Calculated properties

Task: estimate the r2SCAN+rVV10 result for AlGe$_8$Sb in Pmn2$_1$, No. 31.
Answer: difference 1/ε∞ − 1/ε0 behind the cooling 0.0009